DFT results

Formula & Space group & System & Theory & Result \\
\hline
NaBa2IO6 & Fm-3m & temperature: 300 & DFT (r2SCAN) & share of the heat-carrying phonons' scattering that is by four-phonon collisions at 300 K by the Boltzmann equation in r2SCAN 30 %; free path beyond which half of the heat is carried at 300 K by the Boltzmann equation in r2SCAN 23.8 nm \\
triclinic diarsenic trisulfide & P1̄ & nanosheet, 1 monolayer & PBE+D3(BJ) & cleavage energy 0.33 J/m² \\